Calculated properties

Q: What does PBEsol give for monoclinic BaCaN4 (barium calcium nitride) (C2, monoclinic)?
A: The unit cell volume is 180.5 Å³, the number of formula units Z is 2 and the volume per atom is 15.04 Å³.

Q: What does r2SCAN give for SrMoON2 (Pmc21)?
A: The cell volume (10 atoms) is 136.6 Å³ and the volume per atom is 13.66 Å³.

Q: What does SevenNet-l3i5 (machine-learned potential) give for rhombohedral ordered In0.5Al0.5As0.5Sb0.5 (R3m, rhombohedral)?
A: The unit cell volume (hexagonal axes, 12 atoms) is 359.4 Å³.

Q: What does PET-OMAD-S (machine-learned potential) give for RhPd8 (I4/mmm)?
A: The unit-cell volume (Z = 2) is 259.8 Å³.